Computed values

compound & symmetry & theory & remark & result \\
\hline
Rb2LaScSe4 & P2/m & r2SCAN+rVV10 & - & mean Bader charge (Rb) 0.78 e; mean Bader charge (La) 1.84 e; mean Bader charge (Sc) 1.84 e; mean Bader charge (Se) -1.31 e \\
AsTeSe glass (atomic ratio As:Te:Se = 50:16:34) & - & r2SCAN+rVV10 & a learned potential made the glass & harmonic heat capacity (500 K) 0.289 J/(g K); harmonic heat capacity (600 K) 0.291 J/(g K) \\